formula	space group	theory	ħω_ph at 50% of cumulative ρ(77 K) [meV]
cubic Tb4Rh7Sb6	Im-3m	r2SCAN	11
rock salt yttrium monosulphide	-	r2SCAN	12
CaCd2	P63/mmc	r2SCAN	9.8
tetragonal Pd5AlSi	P4/mmm	r2SCAN	6.7
tetragonal SrHg2In2	I4/mmm	PBEsol + spin-orbit coupling	5.0
trigonal LaMg2Sb2	P-3m1	r2SCAN	7.0
tetragonal ZrCuGeAs	P4/nmm	r2SCAN	21
orthorhombic Tb3Cu4Si4	Immm	r2SCAN	13
tetragonal YRh2GeSi	I4mm	r2SCAN	16
hexagonal LaMgPd	P-62m	r2SCAN	9.2
hexagonal Ni2HfSb	P63/mmc	PBEsol + spin-orbit coupling	12